Computed values

## MnP4O11 in P21/c
r2SCAN+U results
average on-site force constant of Mn: 146 N/m
average on-site force constant of P: 1037 N/m
average on-site force constant of O: 408 N/m

## CrInO₆Te in P3̄1c
r2SCAN+U results
average on-site force constant of In: 209 N/m
average on-site force constant of Cr: 413 N/m
average on-site force constant of Te: 737 N/m
average on-site force constant of O: 248 N/m

## alpha-cristobalite GeO2 in P41212
r²SCAN results
average on-site force constant of Ge: 608 N/m
average on-site force constant of O: 315 N/m

## NbCoP in Pnma
r²SCAN results
average on-site force constant of Nb: 220 N/m
average on-site force constant of Co: 182 N/m
average on-site force constant of P: 237 N/m

## Ba₃In₂P₄ in C2/c
r2SCAN+rVV10 results
average on-site force constant of Ba: 61 N/m
average on-site force constant of In: 124 N/m
average on-site force constant of P: 102 N/m

## Cu₃Mo₂O₉ in P1̄
r²SCAN results
average on-site force constant of Cu: 208 N/m
average on-site force constant of Mo: 930 N/m
average on-site force constant of O: 256 N/m

## HoO₆RhSr₃ in R3̄c
r²SCAN results
average on-site force constant of Sr: 119 N/m
average on-site force constant of Ho: 301 N/m
average on-site force constant of Rh: 493 N/m
average on-site force constant of O: 159 N/m

## AuCuF₆ in P2₁/c
r²SCAN results
average on-site force constant of Cu: 308 N/m
average on-site force constant of Au: 473 N/m
average on-site force constant of F: 106 N/m